First-principles data

Q: What does r2SCAN with HSE06 band edges give for La on Sr's site in SrMgB2O5 in P21/c?
A: The emission width at 300 K (hole capture at charge -1) is 1.10 eV.

Task: estimate the r2SCAN+rVV10 result for C16H11N3PtS4 in P-1.
Answer: energy above hull 304 meV/atom, cohesive energy 5.09 eV/atom, density 2.36 g/cm³ and formation energy with spin-orbit coupling 0.102 eV/atom

Task: estimate the r²SCAN result for Ca5Al2 in R-3m.
Answer: field gradient Vzz (Al) 0.12 ×10²¹ V/m², field gradient's asymmetry (Al) 0.00, quadrupole coupling size (Al) 0.408 MHz and highest NQR line (Al) 0.122 MHz

Q: What does r2SCAN+rVV10 give for AgCl(111) on a Bi₂Te₂Se(0001) substrate?
A: The work of separation is 0.429 J/m², the shortest distance across is 2.83 Å and the interface dipole is 1.69 eV.

Task: estimate the r2SCAN + spin-orbit coupling result for MnPt₁₂Zn₃ in #123.
Answer: magnetic anisotropy constant -0.43 MJ/m³, magnetic anisotropy energy -0.64 meV per magnetic atom and spin magnetisation 0.21 T

Q: What does r2SCAN+rVV10 give for glassy Si₀.₆₆Zr₀.₁₉La₀.₁₅O₁.₁₅N₀.₅₁₇ (remark: a learned potential made the glass; this method failed its lab check; its conductivities tend to be low)?
A: The Allen-Feldman thermal conductivity (600 K) is 0.961 W/(m K).

Q: What does r²SCAN give for KHClI in #6?
A: The lowest optical phonon at the zone centre (negative if imaginary) is 48.95 cm⁻¹, the mean electronic relative permittivity is 2.401 and the long-wavelength refractive index (mean over directions) is 1.550.

Task: estimate the r²SCAN result for Ca₃Ce₂PuN₆ in #12.
Answer: electron density of states mass 10 m_e, effective density of conduction states at 300 K 8.1e+20 per cm³, distance to the next conduction band of its spin 0.01 eV, distance to the conduction bottom of the other spin 0.14 eV, hole mass 1.7 m_e and hole density of states mass 1.5 m_e